Q: What does r2SCAN+rVV10, with faces that PET-OMat relaxed and DFT didn't give for tetragonal Na$_{2}$BaSnTe$_{4}$ (#121) (face: (0 0 1))?
A: The formation energy of a 5 nm particle, from slabs that a learned potential alone relaxed is -0.999 eV per atom.

Task: estimate the r2SCAN+rVV10, with faces that PET-OMat relaxed and DFT didn't result for kieserite-type MgSeO4·H2O (C2/c).
Answer: formation energy of a 5 nm particle, from slabs that a learned potential alone relaxed -1.426 eV per atom

Q: What does r2SCAN, with faces that PET-OMat relaxed and DFT didn't give for fergusonite YNbO$_{4}$?
A: The formation energy of a 5 nm particle, from slabs that a learned potential alone relaxed is -3.376 eV per atom.